Computed values

Calculations on a strontium orthostannate(110) slab [P4_2/ncm] (Sr2SnO4-terminated, with O beneath, from the bulk band edges) with HSE06 yield a surface IP of 5.65 eV.
Calculations on a Tl2HgSiSe4(100) slab [I-42m] (t_film = 11.9 Å) with LDA yield a surface IP of 5.49 eV.